First-principles data

When Ag3BiF7 (Cm) is calculated with r2SCAN meta-GGA, the mean net atomic charge of Ag from Bader analysis is 0.97 e, the mean net atomic charge of Bi from Bader analysis is 2.23 e and the mean net atomic charge of F from Bader analysis is -0.73 e.

When SrAu2(SO4)4 (C2/m) is calculated with r2SCAN meta-GGA, the electric field gradient V_zz at Sr is 1.14 ×10²¹ V/m², the EFG asymmetry parameter η at the Sr site is 0.90, the magnitude of C_Q(Sr) is 8.40 MHz, the frequency of the uppermost Sr NQR line is 1.30 MHz, the electric field gradient V_zz at S is -4.69 ×10²¹ V/m² and the EFG asymmetry parameter η at the S site is 0.78.

We ran BLYP on BaIrPdO6 (P312) (-2.4% biaxial strain in the (0001) plane, other dimensions held) and found that its magnetic moment is 0.33 μB per atom.

We ran r2SCAN+rVV10 on melt-quenched amorphous C-H (47 at.% H, balance C, mass density 1.506 g cm⁻³) (remark: a learned potential made the glass; this method failed its lab check; its conductivities tend to be low) and found that its κ_AF at 100 K is 0.299 W/(m K), its κ_AF at 150 K is 0.423 W/(m K), its κ_AF at 200 K is 0.519 W/(m K), its κ_AF at 250 K is 0.595 W/(m K), its κ_AF at 400 K is 0.749 W/(m K) and its κ_AF at 500 K is 0.813 W/(m K).

We ran r2SCAN meta-GGA on Na3Mn2InSe6 (C2/m) and found that its bulk resistivity times mean free path along the axis where the product is largest is 91.8 ×10⁻¹⁶ Ω m² and its charge-current spin polarization P_j is 100 %.

When Sr2GaO3Cl (P4/nmm) is calculated with r2SCAN meta-GGA, the hull distance is 0.0 meV/atom, the cohesive energy is 5.06 eV atom⁻¹ and the crystal density is 4.98 g/cm^3.

We ran r2SCAN with HSE06 band edges on the oxygen self-interstitial (O_i) in Mg3ZnO4 (P-43m) (remark: further charges may be stable) and found that its no-phonon line energy for electron trapping by the defect in charge state +1 is 3.65 eV, its lattice reorganization energy λ (e⁻ capture, initial q = +1) is 0.57 eV, its average vibrational quantum for electron capture by a centre of charge +1 is 75 meV and its free-to-bound emission peak (radiative electron capture, initial q = +1) is 3.07 eV.

When LaPtSi (P213) is calculated with r2SCAN meta-GGA, the heat of formation is -1.25 eV atom⁻¹.

We ran r2SCAN+rVV10 on PrFe(CN)6·4H2O (Cmcm) and found that its electric field gradient V_zz at Fe is 11.1 ×10²¹ V/m² and its EFG asymmetry parameter η at the Fe site is 0.81.

When NaSnN (P63mc) is calculated with r2SCAN+rVV10, the exfoliation energy per unit area is 111.3 meV Å⁻², the energy per atom required to isolate a layer from the bulk is 354 meV/atom, the work function difference ΔΦ between the two faces of the monolayer is 3.60 eV and the layer height h from lowest to highest nucleus is 2.47 Å.

When free holes in In2GeS4 (Pnma) is calculated with r2SCAN + SOC (remark: The undoped crystal's own electrons and holes change the coefficient by 10 μV/K or more up to 10¹⁸ per cm³ at 900 K, and the second set's often at heavier doping and lower temperature too. Those values hang on the gap, and on giving electrons and holes the same relaxation time. r2SCAN usually makes a gap too narrow. HSE06 gives these bands a gap of 1.30 eV), the Seebeck coefficient at 900 K and a carrier concentration of 1e+18 cm⁻³ is 491 μV/K, the Seebeck coefficient at 900 K and a carrier concentration of 1e+19 cm⁻³ is 455 μV/K, the Seebeck coefficient at 900 K and a carrier concentration of 1e+20 cm⁻³ is 262 μV/K and the Seebeck coefficient at 900 K and a carrier concentration of 1e+21 cm⁻³ is 68 μV/K.

We ran r2SCAN meta-GGA on the (101) surface of BaFe2Si2 (I4/mmm) (15.2 Å film) (remark: doubtful: the cells may be in different spin or electronic states, so their differences needn't come from the stated change) and found that its surface energy γ is 0.56 J/m2.

We ran r2SCAN meta-GGA on Ba6Cu11F34 (P-1) and found that its hull distance is 0.0 meV/atom, its cohesive energy is 4.36 eV atom⁻¹ and its crystal density is 5.21 g/cm^3.

When a (11-20) film of YCuP (about 8 Å thick (on the ordered crystal's own axes), with Co for the outermost Cu) is calculated with DFT (PBEsol), the mean nearest-neighbor separation is 2.392 Å, the out-of-plane distance between the outermost atoms is 5.839 Å and the nearest-neighbour distance from a substitution site to the rest of the slab is 2.134 Å.

We ran r2SCAN+rVV10 on Cr4GeTe8 (F-43m) and found that its Cr phonon band center is 197 cm-1, its Ge phonon band center is 158 cm-1 and its Te phonon band center is 105 cm-1.

We ran r2SCAN+rVV10 on C10H9CuN3O6PV (P-1) and found that its electron occupation of the 1s subshell per hydrogen atom is 0.6 and its centre of gravity of the occupied H 1s states with respect to the top of the valence band is -6.28 eV.

We ran rVV10 on CdI2-type TiCl2 (P-3m1) and found that its m_spin(Ti) is 1.21 Bohr magnetons.

We ran r2SCAN meta-GGA on Mo12Mn12C5 (F-43m) and found that its maximum local magnetic moment is 3.24 Bohr magnetons, its magnetisation μ_0M is 0.41 T and its Fermi-level spin polarization magnitude is 5 %.

When AgCr2S4 (C2/m) is calculated with r2SCAN + SOC, the magnetic hardness parameter √(K/(μ₀M_s²)) is 0.41, the upper bound on (BH)_max is 37 kJ/m³ and the μ₀M_spin is 0.46 T.

When holes in alpha-TeO2 (P41212) is calculated with HSE06 + SOC, the largest ratio of power factor to scattering time at 300 K is 22 ×10¹⁰ W/(m K² s), the largest ratio of power factor to scattering time at 600 K is 41 ×10¹⁰ W/(m K² s) and the largest ratio of power factor to scattering time at 900 K is 52 ×10¹⁰ W/(m K² s).

When V2PtGa (P4/mmm) is calculated with r2SCAN + SOC, the vanadium orbital moment m_orb for S ∥ c is -0.019 Bohr magnetons and the V orbital magnetic moment (spin quantization axis along a) is -0.020 Bohr magnetons.

When amorphous Si54Hf25Nb13Ga8 oxide is calculated with r2SCAN+rVV10 (remark: a learned potential made the glass), the mass per unit volume is 4.278 g/cm^3, the Young's modulus E is 76.781 GPa, the mean cation coordination number is 4.624, the avg. bond length is 1.823 Å and the formation energy E_f is -3.031 eV atom⁻¹.

We ran r2SCAN meta-GGA on Fe9Co7 (Pm-3m) and found that its imaginary dielectric function ε_2 (interband only) at 3 eV is 18 and its imaginary dielectric function ε_2 (interband only) at 5 eV is 4.9.

When KGdTe2 (R-3m) (ε_[1-100] = +1.5%, uniaxial) is calculated with optB86b-vdW+U, the magnetic moment is 1.75 μB per atom.

When Li4CoF6 (Cmcm) is calculated with r2SCAN+U shifted to the HSE06 gap, the direct-transition absorption onset at α = 1 × 10⁴ cm⁻¹ is 5.64 eV, the theoretical absorption threshold measured from the band-gap energy is 0.33 eV, the direct-transition absorption onset at α = 10 × 10⁴ cm⁻¹ is 8.31 eV, the α_dir(589 nm) is 0.00 per μm and the photovoltaic efficiency limit of a 0.5 μm film from direct optical transitions is 0.0 %.

When K2NiF4-type Rb2CdCl4 is calculated with r2SCAN+rVV10 and r2SCAN, the electron Fröhlich coupling constant is 5.06, the binding energy of the electron polaron is 101 meV, the polaron mass for electrons is 2.3 m0, the hole polaron coupling constant (Froehlich alpha) is 6.86 and the effective longitudinal optical phonon frequency is 18 meV.

When Tl2Pu2TiS6 (C2/m) is calculated with r2SCAN+rVV10, the valence band effective density of states N_v at 300 K is 2.6e+19 per cm³, the valence-band separation E_v1 − E_v2 within the VBM spin channel is 0.15 eV and the energy spacing ΔE between the α- and β-spin valence-band tops is 0.87 eV.

We ran r2SCAN meta-GGA on 8H perovskite NaBa4Ru3O12 and found that its electric field gradient V_zz at Na is -0.28 ×10²¹ V/m², its EFG asymmetry parameter η at the Na site is 0.00, its magnitude of C_Q(Na) is 0.693 MHz and its frequency of the uppermost Na NQR line is 0.347 MHz.

We ran r2SCAN+rVV10 on HoInTe2 (R-3m) and found that its mean atomic volume is 32.8 A^3/atom.

We ran MACE-MPA-0 (machine-learned potential) on the (100) facet of Pt4Pd3 (Immm) (6.9 Å slab) and found that its surface energy γ is 1.87 J/m2.

We ran r2SCAN+rVV10 on Pnma PbBr2(001) on Pnnm Bi2O2S(021) and found that its work of separation is 0.32 J/m2, its smallest cross-interface atomic separation is 2.26 Å and its interface dipole potential is 0.64 eV.

When the (021) surface of CdC10N2H8I2 (Cmmm) (ending in 4 H over C4I) is calculated with r2SCAN+rVV10, the direction-averaged surface stress (tensile positive) is 0.1 N/m.